DFT results

double perovskite Ba2MgWO6 by DFT-r2SCAN => density 7.21 g/cm3, E_hull (compound itself excluded from the hull) -54 meV per atom, E_coh 6.08 eV per atom
Sr2MoOS3 (P1) by DFT-r2SCAN => density 4.23 g/cm3, E_hull (compound itself excluded from the hull) 112 meV per atom, E_coh 4.97 eV per atom
Hf4VSSe9 (P3m1) by r²SCAN+D3(BJ) => density 6.964 g/cm3, mean NN distance 2.619 Å, cell length a 3.697 Å, unit-cell parameter c 30.37 Å, mean V-site bond distance (CN = 6) 2.508 Å
NbZr2TiN4 (Pmm2) by DFT-r2SCAN => density 7.080 g/cm3, mean NN distance 2.195 Å, cell length a 3.151 Å, unit cell dimension b 4.475 Å, unit-cell parameter c 6.307 Å, mean Nb-site bond distance (CN = 6) 2.229 Å